Compound  Symmetry  System  Functional  Average volume per atom [A^3/atom]
magnesium indium gallium sulfide MgInGa4S8  No. 216  -2% uniaxial strain along [111]  DFT-PBEsol  19.7